[HSE12s] TiVRuSn (F-43m): net moment = 3.0 μB per formula unit
[r2SCAN] MgPt2 (Pnma): total spin moment = 0.00 μB/formula unit
[PBEsol+SOC] Ba₂RuCoO₆ (Fm3̄m) (remark: another spin order may be lower): total magnetic moment per formula unit = 5.27 μB
[r2SCAN] Rh₄Sn₇ (I4mm): total magnetic moment = 0.00 μB per formula unit